Calculated properties

compound; symmetry; functional; remark; result
SrPd2Cu2Si4; P42mc; DFT (r2SCAN); -; "volume of the conventional unit cell (18 atoms) 292.9 Å³; volume per atom 16.27 Å³"
Ga₃AlPAs₃; R3m; MACE-MPA-0 (machine-learned potential); -; "volume of the conventional unit cell (hexagonal axes) 549.2 Å³; number of atoms in the cell 24"
MnSb; P63/mmc; DFT-PBEsol; -; "volume of the conventional unit cell (4 atoms) 75.14 Å³; volume per atom 18.79 Å³"
Ag₂HgSnSeS₃; Cm; r2SCAN+rVV10; -; "volume of the conventional unit cell 400.0 Å³; number of formula units Z 2"
CoSnSb₂ (cobalt tin antimonide); R3m; DFT (LDA); -; "volume of the conventional unit cell (hexagonal axes) 319.6 Å³; number of atoms in the cell 12"
Ni₂GaSiGe₂; P1; PET-OMat-S (machine-learned potential); -; "volume of the conventional unit cell 173.1 Å³; number of formula units Z 2"
FeRuSi₈ (iron ruthenium silicide); Cmmm; hybrid DFT (HSE06); -; "volume of the conventional unit cell 293.4 Å³; number of atoms in the cell 20"
MgZnHg₂Te₄ (magnesium zinc mercury telluride); I4̄2m; B3LYP; -; "volume of the conventional unit cell 562.1 Å³; number of atoms in the cell 16"
MnVF₆ (manganese vanadium fluoride); R3̄; DFT-PBE; -; "volume of the conventional unit cell (hexagonal axes) 344.6 Å³; number of formula units Z 3"
intermetallic Ag₄ZnGa; Pmm2; DFT (r2SCAN); -; "volume of the conventional unit cell (Z = 1) 99.72 Å³; volume per atom 16.62 Å³"
AgSb₂ (silver antimonide); P2₁/c; r2SCAN+rVV10; -; volume of the conventional unit cell (12 atoms) 350.8 Å³
MgS (magnesium sulfide); R3m; DFT-PBEsol; -; "volume of the conventional unit cell (hexagonal axes) 406.1 Å³; number of formula units Z 9; volume per atom 22.56 Å³"
WZ InAs; -; DFT-PBEsol; -; "volume of the conventional unit cell (4 atoms) 112.5 Å³; volume per atom 28.13 Å³"
In₅PAs₄; Cm; DFT (r2SCAN); -; "volume of the conventional unit cell 558.3 Å³; number of formula units Z 2"
HgPb₃Se₃Te; R3m; DFT (r2SCAN); -; volume of the conventional unit cell (hexagonal axes, 24 atoms) 776.6 Å³
CuSnTeO₆; C2/c; DFT (r2SCAN); -; "volume of the conventional unit cell 425.5 Å³; number of formula units Z 4"
LaBi2O4Br; P4/mmm; DFT-PBEsol; -; volume of the conventional unit cell (8 atoms) 144.4 Å³
intermetallic Re₂NiSn; Ama2; DFT-PBE; -; volume of the conventional unit cell (Z = 4) 246.8 Å³
Sr₂CuPdCl₈ (strontium copper palladium chloride); Fmmm; DFT (r2SCAN); not the ground state; "volume of the conventional unit cell 1213 Å³; number of formula units Z 4"
PtNi3Si4; P21/m; DFT-PBEsol; -; volume of the conventional unit cell (16 atoms) 201.6 Å³
ZnNi(CN)₂; P3m1; DFT (r2SCAN); -; "volume of the conventional unit cell (6 atoms) 71.04 Å³; volume per atom 11.84 Å³"
Rb₂KMoF₆ (rubidium potassium molybdenum fluoride); Fm3̄m; DFT-PBE; -; "volume of the conventional unit cell 783.2 Å³; number of formula units Z 4"
Na₂PbSnO₄ (sodium lead tin oxide); P2/c; DFT (r2SCAN); -; "volume of the conventional unit cell 226.1 Å³; number of atoms in the cell 16"
Hf2Co; I4/mcm; DFT (r2SCAN); -; "volume of the conventional unit cell (Z = 4) 213.5 Å³; volume per atom 17.79 Å³"
Ra₄Sb₃ (radium antimonide); I4̄3d; DFT-PBEsol; -; "volume of the conventional unit cell 1199 Å³; number of atoms in the cell 28"
K2TlBi2F10; Pmmm; DFT (r2SCAN); -; "volume of the conventional unit cell 491.4 Å³; number of atoms in the cell 30; volume per atom 16.38 Å³"
cubic GeTe; -; DFT (LDA); -; volume of the conventional unit cell (Z = 4) 200.0 Å³
Li₂HfMoO₆ (lithium hafnium molybdenum oxide); R3; PET-OMAD-S (machine-learned potential); -; volume of the conventional unit cell (hexagonal axes, Z = 3) 316.0 Å³
LuScC₃N₆; R3; hybrid DFT (HSE06); -; "volume of the conventional unit cell (hexagonal axes) 479.1 Å³; number of formula units Z 3"
In₄AlP₂As₃; C2; PET-MAD-S 1.6 (machine-learned potential); -; "volume of the conventional unit cell 521.9 Å³; number of formula units Z 2; volume per atom 26.09 Å³"
Zr3Ni2Cu; Cmmm; DFT (r2SCAN); -; "volume of the conventional unit cell (12 atoms) 199.5 Å³; volume per atom 16.62 Å³"
intermetallic LuAu₂; I4/mmm; RPBE; -; volume of the conventional unit cell (Z = 2) 125.8 Å³